triclinic Fe(OH)Cl<sub>2</sub>·H<sub>2</sub>O in P-1, No. 2 was studied in r2SCAN+rVV10, where its formation energy equals -1.16 eV per atom.